[MACE-MPA-0 (machine-learned potential)] 6H-BaRuO3 in P6_3/mmc: formation energy = -1.9 eV per atom
[r²SCAN+U] AgMn(PO4)2 in P-1: theoretical bandgap = 0.1 eV
[r²SCAN+U+rVV10] Tl3MnBr5 in I4/mcm: valence-band separation Ev1 − Ev2 within the VBM spin channel = 0.00 eV
[r2SCAN meta-GGA] PdPt4Cu4 in I4/mmm: elastic constant C11 = 324 GPa, elastic constant C12 = 127 GPa, elastic constant C13 = 181 GPa, elastic constant C33 = 272 GPa, elastic constant C44 = 87.9 GPa, elastic constant C66 = 35.3 GPa
[DFT (PBEsol)] Rb2PdH2 (001) surface in I4/mmm, film 6.3 angstroms in thickness: theoretical lowest direct bandgap = 1.270 eV
[DFT (PBEsol)] Nb2PdSi2 in P4/mbm: lowest zone-center optical phonon frequency (negative if imaginary) = 122.3 cm-1
[r²SCAN+U] delafossite AgCrO2 in R-3m: G = 49.7 GPa, Young's modulus = 135 GPa, ν = 0.36, density = 6.63 g/cc, bulk modulus = 158 GPa, universal anisotropic index = 5.9 [measured: density = 6.63 g/cm³ (delafossite type)]
[r2SCAN meta-GGA] CaAu7In2Si2 in C2/m: lightness in the CIE L*a*b* color space = 83, redness (a*) = 1, color parameter b* = 4, CIELAB chroma = 4
[r²SCAN+U shifted to the HSE06 gap] YNiF6 in P-1: refractive index n at 51° from [010] (λ = 589 nm) = 1.57, refractive index n at 48° from [010] (λ = 589 nm) = 1.59, refractive index (589 nm, 25° from c) = 1.65
[r²SCAN-L] Nb2Cr3Si in R-3m, neutral Cr on the Si site (Cr_Si), 24 atoms per supercell, pure elements as reference: E_f = 1.8 eV
[rVV10] VSn2S4Se2 in Cm, antiferromagnetic order between adjacent (010) planes: density = 4.489 g/cc, mean nearest-neighbour (NN) spacing = 2.518 Å
[r²SCAN+rVV10] K2USb2S6 in C2/m: average net Bader charge per K atom = 0.82 e, average net Bader charge per U atom = 2.10 e, average net Bader charge per Sb atom = 1.30 e, average net Bader charge per S atom = -1.06 e
[r2SCAN meta-GGA] YAgAu3 in P2_1/m: lightness in the CIE L*a*b* color space = 80, redness (a*) = -1, color parameter b* = 8, CIELAB chroma = 8
[HSE06 hybrid DFT] SnGe4O9 in P321: theoretical smallest valence-to-conduction band separation at the same k-point = 4.55 eV, bandgap calculated with spin–orbit coupling (SOC) = 4.38 eV, density = 5.14 g/cc, E_hull (compound itself excluded from the hull) = 83 meV/atom
[r2SCAN meta-GGA] Ca2Mg(CO3)3 in P31c, absolute temperature 300 K: ρc_v = 2.30 MJ/(m³ K)
[r2SCAN meta-GGA] Ti6FeGe2 in P-62m: 3d orbital population per Ti atom (occupied states) = 2.9, Ti 3d-band center vs. EF (occupied states) = -1.42 eV, 3d orbital population per Fe atom (occupied states) = 7.0, Fe 3d-band center vs. EF (occupied states) = -1.94 eV, 4s orbital population per Ge atom (occupied states) = 1.4, Ge 4s-band center vs. EF (occupied states) = -9.05 eV
[r2SCAN meta-GGA] NiPt5Ga2 in Pbam: principal component of the electric field gradient at the nickel site = -2.27 ×10²¹ V/m², Ni-site field-gradient asymmetry parameter = 0.94, absolute value of the nuclear quadrupole coupling constant of nickel = 8.89 MHz, highest nuclear quadrupole resonance frequency of nickel = 5.05 MHz, principal component of the electric field gradient at the gallium site = 2.28 ×10²¹ V/m², Ga-site field-gradient asymmetry parameter = 0.50
[r²SCAN with spin–orbit coupling] CaZn(AsO4)F in C2/c, mobile electrons: peak τ-scaled power factor σS²/τ at 300 K = 2.7 ×10¹⁰ W/(m K² s), peak τ-scaled power factor σS²/τ at 600 K = 7.5 ×10¹⁰ W/(m K² s), peak τ-scaled power factor σS²/τ at 900 K = 13 ×10¹⁰ W/(m K² s)
[Boltzmann equation in r²SCAN] Cu4InB6Se6 in R-3, temperature: 300: mean fractional phonon linewidth at T = 300 K from r²SCAN Boltzmann transport calculations = 4.60 %
[r²SCAN+rVV10] C13H14Br2 in P-1: B/G = 1.95, longitudinal speed of sound = 2.89 km s⁻¹, shear sound velocity = 1.59 km s⁻¹, Debye velocity = 1.78 km s⁻¹, TD = 242 K, lower limit of lattice thermal conductivity = 0.71 W/m·K
[r2SCAN meta-GGA] Y2ScN3 (10-12) surface in P-3m1, top layer Y2ScN3, then Y2ScN3, from the bulk band edges: surface EA = 3.0 eV
[r2SCAN meta-GGA] Y3Pd2Sn4 in C2/m: volume-normalized absorption cross section of a small nanosphere in water (400–700 nm) = 14 μm²/μm³, volume-normalized absorption cross section of a small nanosphere in water (700–1350 nm) = 6.2 μm²/μm³
[r2SCAN meta-GGA] HfNbSb in Pnma: volume-normalized absorption cross section of a small nanosphere in water (400–700 nm) = 14 μm²/μm³, volume-normalized absorption cross section of a small nanosphere in water (700–1350 nm) = 5.1 μm²/μm³
[HSE06 hybrid DFT] Sr2Au in Fm-3m: density of states within about 0.2 eV of the Fermi energy = 0.870 states/eV per atom, mean Fermi speed = 4.333 10⁵ m/s, polycrystalline shear modulus in the Voigt-Reuss-Hill approximation = 5.79 GPa, Hill-averaged Young's modulus = 16.07 GPa, second-order elastic constant C11 = 50.81 GPa, second-order elastic constant C12 = 10.02 GPa
[r2SCAN meta-GGA] LaMgIrSi2 in I-4m2: volume-normalized absorption cross section of a small nanosphere in water (400–700 nm) = 16 μm²/μm³, volume-normalized absorption cross section of a small nanosphere in water (700–1350 nm) = 6.8 μm²/μm³
[r2SCAN meta-GGA] Tb2CuGe6 in Amm2: electronic density of states at the Fermi level N(EF) = 0.21 per eV per atom
[r²SCAN with HSE06 band edges] In2AlN3 in Cmc21, N on Al's site, in equilibrium with the phases into which the crystal would decompose (remark: further charges may be stable): energy of formation for net charge +2 with the electron chemical potential at the VBM = 4.07 eV, energy of formation for net charge +1 with the electron chemical potential at the VBM = 4.95 eV
[r²SCAN+rVV10] P2O3 in P2_1/c: average net Bader charge per P atom = 2.34 e, average net Bader charge per O atom = -1.56 e
[r²SCAN+U] Ti2NbO6 in P-31m: convex hull distance ΔE_hull = 50 meV/atom, density = 4.90 g/cc
[DFT (PBEsol)] TaNi7 in P-6m2: second-order elastic constant C33 = 415.6 GPa, second-order elastic constant C44 = 72.64 GPa, polycrystalline Poisson's ratio ν (Hill average) = 0.332, longitudinal acoustic velocity (polycrystalline average) = 5.684 km s⁻¹, polycrystalline transverse sound velocity = 2.851 km s⁻¹, θD^el = 426.1 K
[r2SCAN meta-GGA] HfZrBi in I4mm: lightness in the CIE L*a*b* color space = 79, redness (a*) = 0.00, color parameter b* = -3, CIELAB chroma = 3
[r2SCAN meta-GGA] ZrNi3Ge2 (10-10) surface in P6_3/mmc, film 3.4 angstroms in thickness: mean nearest-neighbour (NN) spacing = 2.395 Å, film thickness measured between the outermost atomic centers = 2.323 Å, shortest interatomic distance = 2.333 Å